Calculated properties

formula	method	remark	conduction band offset of the top layer with respect to the bottom layer [eV]
TiNBr on SnSe2	r2SCAN+rVV10 with HSE06 band edges	-	-0.283
PbI2/HfSe3 heterobilayer	r2SCAN+rVV10 with HSE06 band edges	-	0.382
MoSeS on WSeTe	r2SCAN+rVV10 with HSE06 band edges	-	-1.089
PtSe2/MoS2 heterobilayer	r2SCAN+rVV10 with HSE06 band edges	-	0.026
InOBr/In2Se3-tet heterobilayer	r2SCAN+rVV10 with HSE06 band edges	-	-0.301
HfS2/GaS heterobilayer	r2SCAN+rVV10 with HSE06 band edges	-	-1.34
PdS2/MoSe2 heterobilayer	r2SCAN+rVV10 with HSE06 band edges	-	-0.178
W0.5Mo0.5S2/WSeTe heterobilayer	r2SCAN+rVV10 with HSE06 band edges	-	-0.787
Mg(OH)2/In2Se3-oct heterobilayer	r2SCAN+rVV10 with HSE06 band edges	unreliable, as it has next to no gap	3.32
MgAl2S4/MoTeS heterobilayer	r2SCAN+rVV10 with HSE06 band edges	-	1.79
WSe2 on PbI2	r2SCAN+rVV10 with HSE06 band edges	-	0.735
MoS2/GaS heterobilayer	r2SCAN+rVV10 with HSE06 band edges	-	-0.645